DFT results

Task: estimate the DFT (r2SCAN) result for iron-cobalt-yttrium glass (69 at.% Fe, 18 at.% Co and 13 at.% Y) (remark: a learned potential made the glass).
Answer: vibrational entropy at 300 K 3.80 k_B per atom and zero-point energy 33.8 meV/atom

Task: estimate the r²SCAN+rVV10 result for amorphous Ta<sub>17.9</sub>Hf<sub>5.5</sub>Zr<sub>5.5</sub>Si<sub>1.5</sub>O<sub>69.7</sub> (remark: a learned potential made the glass).
Answer: vibrational entropy at 300 K 2.38 k_B per atom and zero-point energy 72.1 meV/atom

Task: estimate the r²SCAN+rVV10 result for amorphous Si70Ca24B6 oxynitride with 68% N (remark: a learned potential made the glass).
Answer: vibrational entropy at 300 K 1.58 k_B per atom and zero-point energy 101 meV/atom

Task: estimate the r²SCAN+rVV10 result for amorphous Si81Zr19 oxide (remark: a learned potential made the glass).
Answer: vibrational entropy at 300 K 1.85 k_B per atom and zero-point energy 97.5 meV/atom